crystal & theory & remark & result \\
\hline
V2AlC(0001)/SrAg5(0001) interface & r2SCAN+rVV10 & - & W_sep 3.14 J/m2; minimum interfacial distance 2.78 Å; contact potential difference 0.77 eV \\
KBiS2(10-11)/SnO2(100) interface & r2SCAN+rVV10 & - & W_sep 0.619 J/m2; minimum interfacial distance 2.52 Å; dipole potential step across the interface -1.84 eV \\
CaSnF6(01-12)/GaP(110) interface & r2SCAN+rVV10 & - & W_sep 0.53 J/m2; minimum interfacial distance 2.07 Å; dipole potential step across the interface 0.10 eV \\
Fe(100)/LaYO3(100) interface & r2SCAN+rVV10 & this method failed a lab check: work of separation & W_sep 1.50 J/m2 \\
MoP(10-10)/Rb2P3(111) interface & r2SCAN+rVV10 & this method failed a lab check: work of separation & W_sep 0.58 J/m2 \\
Ti2AlN(0001)/BaHI(001) interface & r2SCAN+rVV10 & this method failed a lab check: work of separation & W_sep 0.94 J/m2 \\
F-43m InAs(100) on Fm-3m MgSe(100) & r2SCAN+rVV10 & - & W_sep 0.39 J/m2; minimum interfacial distance 2.82 Å; dipole potential step across the interface 0.58 eV \\
BiGaO3(010)/SnNb2O6(100) interface & r2SCAN+rVV10 & - & W_sep 1.35 J/m2; minimum interfacial distance 2.11 Å; dipole potential step across the interface -1.13 eV \\
Al(100)/MnPt(001) interface & r2SCAN+rVV10 & - & W_sep 5.23 J/m2; minimum interfacial distance 2.61 Å; contact potential difference -0.866 eV \\
AlF3(01-12)/Bi2MgO6(100) interface & r2SCAN+rVV10 & - & W_sep 1.48 J/m2; minimum interfacial distance 1.90 Å; dipole potential step across the interface 2.74 eV \\
F-43m GaAs(110) on Amm2 BaTiO3(010) & r2SCAN+rVV10 & - & W_sep 1.14 J/m2; minimum interfacial distance 1.97 Å; dipole potential step across the interface 1.65 eV \\
RbPrSe2(10-14)/Cu3VSe4(110) interface & r2SCAN+rVV10 & - & W_sep 0.743 J/m2; minimum interfacial distance 2.29 Å; dipole potential step across the interface -0.724 eV \\